compound, space group, theory, result
Rh-Pt-Cu compound Rh₃Pt₂Cu, C2/m, r²SCAN, Fermi-level DOS projected onto Rh 4d orbitals (per eV per Rh atom) 1.43; Fermi-level DOS projected onto Pt 5d orbitals (per eV per Pt atom) 0.95; Fermi-level DOS projected onto Cu 3d orbitals (per eV per Cu atom) 0.38
Mg-Cu-Ga compound Mg₃CuGa₂, Ibam, r²SCAN, Fermi-level DOS projected onto Cu 3d orbitals (per eV per Cu atom) 0.095; Fermi-level DOS projected onto Ga 4s orbitals (per eV per Ga atom) 0.051; Fermi-level DOS projected onto Ga 4p orbitals (per eV per Ga atom) 0.56
Ca-Mg-In compound Ca₄Mg₃In, R3̄m, r²SCAN, Fermi-level DOS projected onto Ca 3d orbitals (per eV per Ca atom) 0.70; Fermi-level DOS projected onto In 5s orbitals (per eV per In atom) 0.013; Fermi-level DOS projected onto In 5p orbitals (per eV per In atom) 0.57
EuAg2, Imma, r²SCAN, Fermi-level DOS projected onto Eu 5d orbitals (per eV per Eu atom) 0.54; Fermi-level DOS projected onto Eu 4f orbitals (per eV per Eu atom) 0.27; Fermi-level DOS projected onto Ag 4d orbitals (per eV per Ag atom) 0.027
sodium platinum hydride (Na₃PtH₄), Cmcm, r²SCAN, Fermi-level DOS projected onto Pt 5d orbitals (per eV per Pt atom) 0.088; Fermi-level DOS projected onto H 1s orbitals (per eV per H atom) 0.033
La-Mg compound La₆Mg₂₃, Fm3̄m, r²SCAN, Fermi-level DOS projected onto La 5d orbitals (per eV per La atom) 1.82; Fermi-level DOS projected onto La 4f orbitals (per eV per La atom) 0.12
strontium gallium rhodium oxide (Sr₈GaRh₃O₁₆), I4̄2m, r²SCAN, Fermi-level DOS projected onto Sr 4d orbitals (per eV per Sr atom) 0.047; Fermi-level DOS projected onto Ga 4s orbitals (per eV per Ga atom) 0.001; Fermi-level DOS projected onto Ga 4p orbitals (per eV per Ga atom) 0.012; Fermi-level DOS projected onto Rh 4d orbitals (per eV per Rh atom) 1.79; Fermi-level DOS projected onto O 2p orbitals (per eV per O atom) 0.28
titanium sulfide (Ti₁₃S₂₄), P1̄, r²SCAN, Fermi-level DOS projected onto Ti 3d orbitals (per eV per Ti atom) 0.91; Fermi-level DOS projected onto S 3p orbitals (per eV per S atom) 0.096
SnGe₅Te₇, Cmc2₁, r2SCAN+rVV10, Fermi-level DOS projected onto Sn 5s orbitals (per eV per Sn atom) 0.19; Fermi-level DOS projected onto Sn 5p orbitals (per eV per Sn atom) 0.14; Fermi-level DOS projected onto Ge 4s orbitals (per eV per Ge atom) 0.26; Fermi-level DOS projected onto Ge 4p orbitals (per eV per Ge atom) 0.11; Fermi-level DOS projected onto Te 5s orbitals (per eV per Te atom) 0.012; Fermi-level DOS projected onto Te 5p orbitals (per eV per Te atom) 0.63
GeSi₆₄, P4̄3m, r²SCAN, Fermi-level DOS projected onto Ge 4s orbitals (per eV per Ge atom) 0.026; Fermi-level DOS projected onto Ge 4p orbitals (per eV per Ge atom) 1.58; Fermi-level DOS projected onto Si 3p orbitals (per eV per Si atom) 0.13
rubidium gadolinium copper selenide (RbGdCuSe₃), Cmcm, r2SCAN+rVV10, Fermi-level DOS projected onto Gd 5d orbitals (per eV per Gd atom) 0.11; Fermi-level DOS projected onto Gd 4f orbitals (per eV per Gd atom) 0.041; Fermi-level DOS projected onto Cu 3d orbitals (per eV per Cu atom) 0.90; Fermi-level DOS projected onto Se 4p orbitals (per eV per Se atom) 0.76
Sc-Co-Al compound Sc₆Co₇Al₁₆, Fm3̄m, r²SCAN, Fermi-level DOS projected onto Sc 3d orbitals (per eV per Sc atom) 0.53; Fermi-level DOS projected onto Co 3d orbitals (per eV per Co atom) 0.53; Fermi-level DOS projected onto Al 3p orbitals (per eV per Al atom) 0.18
Ba2Pd6InP, R-3m, r²SCAN, Fermi-level DOS projected onto Ba 5d orbitals (per eV per Ba atom) 0.069; Fermi-level DOS projected onto Pd 4d orbitals (per eV per Pd atom) 0.11; Fermi-level DOS projected onto In 5s orbitals (per eV per In atom) 0.001; Fermi-level DOS projected onto In 5p orbitals (per eV per In atom) 0.056; Fermi-level DOS projected onto P 3p orbitals (per eV per P atom) 0.20
La3ScAl8, P3m1, r²SCAN, Fermi-level DOS projected onto La 5d orbitals (per eV per La atom) 0.86; Fermi-level DOS projected onto La 4f orbitals (per eV per La atom) 0.10; Fermi-level DOS projected onto Sc 3d orbitals (per eV per Sc atom) 1.30; Fermi-level DOS projected onto Al 3p orbitals (per eV per Al atom) 0.33
Nb-Co-Ir compound Nb₂Co₃Ir₃, Pm, r²SCAN, Fermi-level DOS projected onto Nb 4d orbitals (per eV per Nb atom) 0.30; Fermi-level DOS projected onto Co 3d orbitals (per eV per Co atom) 0.53; Fermi-level DOS projected onto Ir 5d orbitals (per eV per Ir atom) 0.36
potassium protactinium iridium oxide (K₂PaIr₃O₁₂), C2, r²SCAN, Fermi-level DOS projected onto Pa 6d orbitals (per eV per Pa atom) 0.017; Fermi-level DOS projected onto Pa 5f orbitals (per eV per Pa atom) 0.037; Fermi-level DOS projected onto Ir 5d orbitals (per eV per Ir atom) 0.55; Fermi-level DOS projected onto O 2p orbitals (per eV per O atom) 0.12
lanthanum nickel silicide (La₂Ni₅Si₃), Ibam, r²SCAN, Fermi-level DOS projected onto La 5d orbitals (per eV per La atom) 0.66; Fermi-level DOS projected onto La 4f orbitals (per eV per La atom) 0.074; Fermi-level DOS projected onto Ni 3d orbitals (per eV per Ni atom) 0.66; Fermi-level DOS projected onto Si 3p orbitals (per eV per Si atom) 0.52
Ag-Zn-Ga compound AgZn₄Ga₃, C2/m, r²SCAN, Fermi-level DOS projected onto Ag 4d orbitals (per eV per Ag atom) 0.063; Fermi-level DOS projected onto Zn 3d orbitals (per eV per Zn atom) 0.009; Fermi-level DOS projected onto Ga 4s orbitals (per eV per Ga atom) 0.090; Fermi-level DOS projected onto Ga 4p orbitals (per eV per Ga atom) 0.33
tantalum aluminum germanide (TaAlGe), Fdd2, r²SCAN, Fermi-level DOS projected onto Ta 5d orbitals (per eV per Ta atom) 0.59; Fermi-level DOS projected onto Al 3p orbitals (per eV per Al atom) 0.084; Fermi-level DOS projected onto Ge 4s orbitals (per eV per Ge atom) 0.010; Fermi-level DOS projected onto Ge 4p orbitals (per eV per Ge atom) 0.11
Zr₄InAsN₂, P6̄m2, r²SCAN, Fermi-level DOS projected onto Zr 4d orbitals (per eV per Zr atom) 0.56; Fermi-level DOS projected onto In 5s orbitals (per eV per In atom) 0.036; Fermi-level DOS projected onto In 5p orbitals (per eV per In atom) 0.26; Fermi-level DOS projected onto As 4s orbitals (per eV per As atom) 0.014; Fermi-level DOS projected onto As 4p orbitals (per eV per As atom) 0.086; Fermi-level DOS projected onto N 2p orbitals (per eV per N atom) 0.062
Ta-Ni-Pt compound TaNi₂Pt₅, Pbam, r²SCAN, Fermi-level DOS projected onto Ta 5d orbitals (per eV per Ta atom) 0.34; Fermi-level DOS projected onto Ni 3d orbitals (per eV per Ni atom) 0.99; Fermi-level DOS projected onto Pt 5d orbitals (per eV per Pt atom) 0.54
lanthanum rhodium palladium arsenide (La₂RhPd₃As₄), P4̄m2, r²SCAN, Fermi-level DOS projected onto La 5d orbitals (per eV per La atom) 0.37; Fermi-level DOS projected onto La 4f orbitals (per eV per La atom) 0.067; Fermi-level DOS projected onto Rh 4d orbitals (per eV per Rh atom) 1.08; Fermi-level DOS projected onto Pd 4d orbitals (per eV per Pd atom) 0.22; Fermi-level DOS projected onto As 4s orbitals (per eV per As atom) 0.031; Fermi-level DOS projected onto As 4p orbitals (per eV per As atom) 0.28
Ti-Mo-Ga compound Ti₃Mo₃Ga₂, R32, r²SCAN, Fermi-level DOS projected onto Ti 3d orbitals (per eV per Ti atom) 1.05; Fermi-level DOS projected onto Mo 4d orbitals (per eV per Mo atom) 1.04; Fermi-level DOS projected onto Ga 4s orbitals (per eV per Ga atom) 0.020; Fermi-level DOS projected onto Ga 4p orbitals (per eV per Ga atom) 0.28
EuVF6, R-3, r2SCAN+U, Fermi-level DOS projected onto Eu 5d orbitals (per eV per Eu atom) 0.017; Fermi-level DOS projected onto Eu 4f orbitals (per eV per Eu atom) 2.79; Fermi-level DOS projected onto V 3d orbitals (per eV per V atom) 1.53; Fermi-level DOS projected onto F 2p orbitals (per eV per F atom) 0.083
scandium nickel selenide (Sc₂NiSe), Cmcm, r²SCAN, Fermi-level DOS projected onto Sc 3d orbitals (per eV per Sc atom) 1.00; Fermi-level DOS projected onto Ni 3d orbitals (per eV per Ni atom) 0.42; Fermi-level DOS projected onto Se 4p orbitals (per eV per Se atom) 0.082
Na2Li3IrO6, C2/m, r²SCAN, Fermi-level DOS projected onto Ir 5d orbitals (per eV per Ir atom) 1.37; Fermi-level DOS projected onto O 2p orbitals (per eV per O atom) 0.42
BaPt2BiSb, P21/m, r2SCAN+rVV10, Fermi-level DOS projected onto Ba 5d orbitals (per eV per Ba atom) 0.47; Fermi-level DOS projected onto Pt 5d orbitals (per eV per Pt atom) 0.38; Fermi-level DOS projected onto Bi 6s orbitals (per eV per Bi atom) 0.042; Fermi-level DOS projected onto Bi 6p orbitals (per eV per Bi atom) 0.64; Fermi-level DOS projected onto Sb 5s orbitals (per eV per Sb atom) 0.084; Fermi-level DOS projected onto Sb 5p orbitals (per eV per Sb atom) 0.41
Sr2In2Ga, C2/m, r²SCAN, Fermi-level DOS projected onto Sr 4d orbitals (per eV per Sr atom) 0.30; Fermi-level DOS projected onto In 5s orbitals (per eV per In atom) 0.023; Fermi-level DOS projected onto In 5p orbitals (per eV per In atom) 0.38; Fermi-level DOS projected onto Ga 4s orbitals (per eV per Ga atom) 0.011; Fermi-level DOS projected onto Ga 4p orbitals (per eV per Ga atom) 0.22
ruthenium manganese germanide (Ru₂MnGe), P4/mmm, r²SCAN, Fermi-level DOS projected onto Ru 4d orbitals (per eV per Ru atom) 0.47; Fermi-level DOS projected onto Mn 3d orbitals (per eV per Mn atom) 0.39; Fermi-level DOS projected onto Ge 4s orbitals (per eV per Ge atom) 0.027; Fermi-level DOS projected onto Ge 4p orbitals (per eV per Ge atom) 0.052
Rb3Sc2HfTe6, C2/m, r2SCAN+rVV10, Fermi-level DOS projected onto Sc 3d orbitals (per eV per Sc atom) 1.25; Fermi-level DOS projected onto Hf 5d orbitals (per eV per Hf atom) 1.81; Fermi-level DOS projected onto Te 5s orbitals (per eV per Te atom) 0.005; Fermi-level DOS projected onto Te 5p orbitals (per eV per Te atom) 0.069
W-Mo-Sn compound WMoSn, I4/mmm, r²SCAN, Fermi-level DOS projected onto W 5d orbitals (per eV per W atom) 0.18; Fermi-level DOS projected onto Mo 4d orbitals (per eV per Mo atom) 0.44; Fermi-level DOS projected onto Sn 5s orbitals (per eV per Sn atom) 0.024; Fermi-level DOS projected onto Sn 5p orbitals (per eV per Sn atom) 0.048
zirconium cobalt silicide (ZrCo₄Si₂), P4₂/mnm, r²SCAN, Fermi-level DOS projected onto Zr 4d orbitals (per eV per Zr atom) 0.73; Fermi-level DOS projected onto Co 3d orbitals (per eV per Co atom) 0.87; Fermi-level DOS projected onto Si 3p orbitals (per eV per Si atom) 0.22